Calculated properties

## Ti2Pt2CoCu3 (Pm)
DFT-PBEsol results
mixing energy relative to TiPtCu2 and TiPtCo2 in the P21/m structure: 2.506 meV atom⁻¹